First-principles data

PBE0 gives Ca2SF2 in I4/mmm, tetragonal a unit cell volume of 166.0 Å³ and a number of formula units Z of 2.
LDA gives P4Te3 in R-3m, rhombohedral a unit cell volume (hexagonal axes) of 455.0 Å³ and a number of formula units Z of 3.
SevenNet-0 (machine-learned potential) predicts that WN in Fm-3m has a unit cell volume of 83.16 Å³ and a number of atoms in the cell of 8.
vdW-DF2 gives MgBaO2 in P4/mmm, tetragonal a unit cell volume of 72.78 Å³ and a number of atoms in the cell of 4.
PET-MAD-S 1.6 (machine-learned potential) gives InBPAs in R3m, rhombohedral a unit cell volume (hexagonal axes) of 225.1 Å³ and a number of atoms in the cell of 12.
HSE06 predicts that ordered K1.5Na0.5Se in P-4m2, tetragonal has a unit cell volume of 211.9 Å³ and a number of atoms in the cell of 6.
HSE06 predicts that CoY2BaO5 in Pnma, orthorhombic has a unit cell volume of 494.3 Å³, a number of atoms in the cell of 36 and a volume per atom of 13.73 Å³.
LDA gives CuPdCa2P2 in P-6m2, hexagonal a unit cell volume of 109.3 Å³ and a number of formula units Z of 1.
PBEsol gives SnAgBaNaTe3S in P1, triclinic a unit cell volume of 249.8 Å³, a number of formula units Z of 1 and a volume per atom of 31.23 Å³.
r2SCAN predicts that NiPtGeSi in Pm, monoclinic has a unit cell volume (Z = 2) of 113.3 Å³.
r2SCAN predicts that KAuI4 (potassium tetraiodoaurate(III)) in P21/c, monoclinic has a unit cell volume of 982.2 Å³ and a number of formula units Z of 4.
r2SCAN gives Ta2Se3 in C2/m, monoclinic a unit cell volume (20 atoms) of 411.8 Å³ and a volume per atom of 20.59 Å³.